| crystal | space group | method | result |
|---|---|---|---|
| LuHfHO3 | P2_1, no. 4 | GGA-PBE | volume of the unit cell (12 atoms) 142.2 Å³ |
| InAl3P2As2 | P3m1, no. 156 | optB88-vdW | volume of the unit cell 188.5 Å³; number of formula units Z 1; volume per atom 23.56 Å³ |
| Nb3HfSi2Sn2 | P-6m2 | r²SCAN | volume of the unit cell 314.8 Å³; number of formula units Z 2; volume per atom 19.68 Å³ |
| Ti2Se | P6_3/mmc, no. 194 | OFR2 | volume of the unit cell 103.3 Å³; number of formula units Z 2 |
| Al3Ga3P2As3Sb | Cm, no. 8 | PET-MAD-S 1.6 (machine-learned potential) | volume of the unit cell (24 atoms) 551.3 Å³ |
| Sr2LaY2Se4I2 | I4mm, no. 107 | r2SCAN+rVV10 | volume of the unit cell 672.5 Å³; number of formula units Z 2 |
| zinc telluride | - | CHGNet 0.3.0 (machine-learned potential) | volume of the unit cell 237.4 Å³; number of formula units Z 4; volume per atom 29.67 Å³ |
| YInAlN3 | P4mm | GGA-PBEsol | volume of the unit cell 144.9 Å³; number of atoms in the cell 12 |
| ZrRhAu | I4mm | GGA-PBEsol | volume of the unit cell (6 atoms) 102.9 Å³ |
| Li6Ni5O10 | P-1 | r2SCAN+U | volume of the unit cell (Z = 1) 186.1 Å³; volume per atom 8.860 Å³ |
| YBiV2O8 | I-4m2, no. 119 | PET-OMat-S (machine-learned potential) | volume of the unit cell (24 atoms) 343.3 Å³ |
| Y2Sc2BiSe3 | Cmmm, no. 65 | PET-MAD-S 1.6 (machine-learned potential) | volume of the unit cell 382.5 Å³; number of atoms in the cell 16; volume per atom 23.91 Å³ |